First-principles data

According to GGA-PBEsol, Zr₂W₃TiC₆ (space group #99) has a unit-cell volume (12 atoms) of 131.1 Å³.
At the r²SCAN level, Rb2PdCl3Br (space group Amm2) shows a unit-cell volume of 473.2 Å³ and a number of formula units Z of 2.
At the rev-vdW-DF2 level, Zr₃S₄Te₂ (space group #156) shows a unit-cell volume of 225.5 Å³ and a number of formula units Z of 1.
According to r²SCAN, InAsO₄ (space group #63) has a unit-cell volume of 314.4 Å³ and a number of formula units Z of 4.
According to rVV10, WHf₃O₈ (space group #187) has a unit-cell volume (Z = 1) of 154.3 Å³.
According to r²SCAN, SrCu₃Hf₄O₁₂ (space group #204) has a unit-cell volume (40 atoms) of 467.2 Å³.
According to r²SCAN+rVV10, RbTl₃In₂Br₆ (space group #12) has a unit-cell volume of 872.2 Å³ and a number of atoms in the cell of 24.
According to DFT-LDA, MgZnTe₂ (space group #115) has a unit-cell volume of 118.9 Å³, a number of formula units Z of 1 and a volume per atom of 29.72 Å³.
According to r²SCAN+U, LiCrMo₂O₈ (space group #3) has a unit-cell volume (12 atoms) of 126.5 Å³.
According to r²SCAN, Ho₈CoIn₃ (space group #186) has a unit-cell volume of 634.3 Å³ and a number of formula units Z of 2.
At the GGA-PBE level, CaF2 (space group Fm-3m) shows a unit-cell volume of 167.5 Å³ and a number of atoms in the cell of 12.
According to r²SCAN, HfCu2Al5 (space group I4/mmm) has a unit-cell volume (Z = 2) of 238.6 Å³ and a volume per atom of 14.91 Å³.
At the r²SCAN level, Dy₃Ni₂Ge₃ (space group #63) shows a unit-cell volume of 601.3 Å³ and a number of atoms in the cell of 32.
According to optB86b-vdW, Ga₃Te₂S (space group #12) has a unit-cell volume of 669.4 Å³ and a number of formula units Z of 4.
At the rev-vdW-DF2 level, HfZrSnS₆ (space group #156) shows a unit-cell volume (Z = 1) of 196.5 Å³ and a volume per atom of 21.83 Å³.
According to r²SCAN+rVV10, Ag₃NOF₁₀ (space group #1) has a unit-cell volume of 199.5 Å³ and a number of formula units Z of 1.